At the DFT (PBEsol) level, Mg₂Hf₂CuAgZn₂ in No. 115 shows an energy of mixing from MgHfCuZn and MgHfAgZn in the F-43m structure of 0.285 meV/atom.